With r²SCAN+rVV10, we obtain for K2UTiTe4 in P2/m an effective density of states in the valence band at 300 K of 7.6e+19 per cm³, a splitting between the top valence band and the next same-spin band of 0.10 eV and an energy spacing ΔE between the α- and β-spin valence-band tops of 0.85 eV. Calculations on TlCeI4 in C2/m with r²SCAN+rVV10 yield an effective density of states in the valence band at 300 K of 2.3e+21 per cm³, a splitting between the top valence band and the next same-spin band of 0.57 eV and an energy spacing ΔE between the α- and β-spin valence-band tops of 0.58 eV. With r²SCAN+rVV10, we obtain for AgUBr6 in P-31m an effective density of states in the valence band at 300 K of 2.4e+20 per cm³, a splitting between the top valence band and the next same-spin band of 0.00 eV and an energy spacing ΔE between the α- and β-spin valence-band tops of 0.03 eV. With r²SCAN+U, we obtain for TlCoSbF6 in P3 an effective density of states in the valence band at 300 K of 5.7e+20 per cm³, a splitting between the top valence band and the next same-spin band of 0.21 eV and an energy spacing ΔE between the α- and β-spin valence-band tops of 0.39 eV. With DFT (r2SCAN), we obtain for K3BaPu2O9 in Cm an effective density of states in the valence band at 300 K of 2.8e+20 per cm³, a splitting between the top valence band and the next same-spin band of 0.84 eV and an energy spacing ΔE between the α- and β-spin valence-band tops of 1.16 eV. Calculations on EuRhF6 in P-1 with DFT (r2SCAN) yield an effective density of states in the valence band at 300 K of 3e+20 per cm³, a splitting between the top valence band and the next same-spin band of 0.04 eV and an energy spacing ΔE between the α- and β-spin valence-band tops of 0.23 eV. Calculations on BaVMo2O8 in P-3m1 with r²SCAN+U yield an effective density of states in the valence band at 300 K of 1.7e+20 per cm³ and a splitting between the top valence band and the next same-spin band of 0.13 eV. With r²SCAN+U+rVV10, we obtain for Mn3PdO8 in R-3m an effective density of states in the valence band at 300 K of 5.8e+20 per cm³, a splitting between the top valence band and the next same-spin band of 0.15 eV and an energy spacing ΔE between the α- and β-spin valence-band tops of 0.37 eV.